Simulation summary

According to DFT (r2SCAN), amorphous Hf17.5Zr12.6Mg4.9O65 (remark: a learned potential made the glass) has a zero-frequency dielectric constant of 19.156.
According to DFT-PBEsol, tetragonal Y4Al2O (space group #139) has an elastic stiffness constant C44 of 15.68 GPa, a ν_VRH of 0.301, a longitudinal wave velocity of the polycrystalline aggregate of 5.170 km/s, a transverse wave speed cT in a polycrystalline solid of 2.757 km/s and a Debye temperature from elastic constants of 321.2 K.
At the DFT (r2SCAN) level, YGa2Ge2 (space group P-3m1) shows a Vzz(Y) of -0.71 ×10²¹ V/m², an EFG asymmetry parameter η at the Y site of 0.00, a Vzz(Ga) of -0.97 ×10²¹ V/m², an EFG asymmetry parameter η at the Ga site of 0.00, an abs(CQ) for Ga of 4.00 MHz and a highest Ga NQR frequency of 2.00 MHz.
At the DFT (r2SCAN) level, SrAgZn (space group Imm2) shows a formation energy from the elements of -0.27 eV/atom.
According to DFT (r2SCAN), the (10-12) surface of HfTi2N (space group P63/mmc) has a work function Φ of 3.77 eV.
At the DFT (r2SCAN) level, monoclinic OsSbTe (space group #14) shows a bulk modulus divided by modulus of rigidity of 1.47, a compressional wave velocity of 4.82 km/s, a shear wave velocity of 2.88 km/s, a vm of 3.19 km/s, a Debye temperature (ΘD) of 336 K and a glass limit of κ_lat of 0.74 W m-1 K-1.
At the DFT (r2SCAN) level, rhombohedral Mg2LuSbO6 (space group #146) (using the Mg2ScSbO6 cell parameters) shows an average nearest-neighbour interatomic distance of 1.993 Å and a mean bond length between the Lu site and its 6 nearest neighbours of 2.202 Å.
At the r2SCAN with HSE06 band edges level, Mn on the W site in triclinic WSb2O6 (space group #2) (Wyck. 2i, x/a = 0.23, y/b = 0.27, z/c = 0.01) (remark: further charges may be stable) shows an unpaired-electron count n_unp at a net charge of 0 of 1, an unpaired-electron count n_unp at a net charge of -1 of 2, an unpaired-electron count n_unp at a net charge of -2 of 3 and an unpaired-electron count n_unp at a net charge of -3 of 4.
At the r2SCAN with HSE06 band edges level, a Cu-site vacancy in tetragonal SrCu2O4 (space group #88) (remark: further charges may be stable) shows a (+2/+1) level relative to the valence band maximum of 0.75 eV, a (+2/+1) level's depth below the conduction band minimum of 1.57 eV, a (+1/-1) level relative to the valence band maximum of 2.05 eV and a (+1/-1) level's depth below the conduction band minimum of 0.27 eV.
According to hybrid DFT (HSE06), Cd3Se2S (space group Cmc21) (remark: doubtful: it includes the strain energy of another functional's geometry) has a ΔH_mix relative to CdS (P63mc) and CdSe (P63mc) of 2.182 meV/atom.
At the DFT (r2SCAN) level, orthorhombic CaRhAs2 (space group #62) shows a σ_abs/V for a small spherical nanoparticle in water at λ = 400–700 nm of 14 μm²/μm³ and a σ_abs/V for a small spherical nanoparticle in water at λ = 700–1350 nm of 6.3 μm²/μm³.
According to DFT (r2SCAN), Sr2PbF6 (space group Immm) (at 300 K) has a phonon frequency below which 50% of the heat is carried of 39 cm^-1 and a phonon frequency below which 90% of the heat is carried of 174 cm^-1.
According to DFT-PBEsol, trigonal Hf3ZrN2Te2 (space group #156) has an elastic stiffness constant C33 of 279.7 GPa, an elastic stiffness constant C44 of 94.77 GPa, a ν_VRH of 0.268, a longitudinal wave velocity of the polycrystalline aggregate of 4.889 km/s, a transverse wave speed cT in a polycrystalline solid of 2.752 km/s and a Debye temperature from elastic constants of 356.1 K.
At the r2SCAN+SOC level, p-type transport in tetragonal BeZnSn2As4 (space group #82) (remark: The undoped crystal's own electrons and holes change the coefficient by 10 μV/K or more up to 10¹⁸ per cm³ at 900 K, and the second set's often at heavier doping and lower temperature too. Those values hang on the gap, and on giving electrons and holes the same relaxation time. r2SCAN usually makes a gap too narrow. HSE06 gives these bands a gap of 1.09 eV) shows a maximum PF/τ at 300 K of 8.2 ×10¹⁰ W/(m K² s), a maximum PF/τ at 600 K of 30 ×10¹⁰ W/(m K² s) and a maximum PF/τ at 900 K of 59 ×10¹⁰ W/(m K² s).
At the r2SCAN with HSE06 band edges level, Te on the Bi site in cubic DyPdBi (space group #216) (under the most favorable growth conditions for the defect) shows a formation energy E_f of the defect with charge +1 for a Fermi level at the top of the valence band of 0.53 eV and a formation energy E_f of the defect with charge 0 for a Fermi level at the top of the valence band of 0.76 eV.
According to DFT (r2SCAN), W on Hf's site next to a vacancy of O in monoclinic HfO2 (space group P21/c) (remark: some electrons of W_Hf–v_O(-3) may be the host's own) has a binding energy Eb (positive = bound) for (W(Hf)-V(O))^-3 from W(Hf)^-1 + V(O)^-2 of 2.32 eV.